LaAu2Ag2 in I4/mmm, tetragonal
functional: PET-OMat-S (machine-learned potential)
min. optical phonon freq. at Γ (imag. as negative): 59.01 1/cm

KSn2I6 in C2/m, monoclinic
functional: r²SCAN+rVV10
absorption cross section per particle volume (C_abs/V) for a small sphere immersed in water, 400 to 700 nm: 7.8 μm²/μm³
absorption cross section per particle volume (C_abs/V) for a small sphere immersed in water, 700 to 1350 nm: 13 μm²/μm³

K2UO4 in I4/mmm, tetragonal, Sr-for-K substitution, in the growth limit that most favours this defect
functional: r²SCAN with HSE06 band edges
formation energy E_f of the defect with charge +1 for a Fermi level at the top of the valence band: -2.43 eV
formation energy E_f of the defect with charge 0 for a Fermi level at the top of the valence band: 0.36 eV

Sc4AgAl in C2/m, monoclinic
functional: r²SCAN
scandium 3d occupation number per atom: 1.9
centre of gravity of the occupied Sc 3d states with respect to the Fermi energy: -1.17 eV
silver 4d occupation number per atom: 9.7
centre of gravity of the occupied Ag 4d states with respect to the Fermi energy: -5.26 eV
aluminum 3p occupation number per atom: 2.7
centre of gravity of the occupied Al 3p states with respect to the Fermi energy: -2.14 eV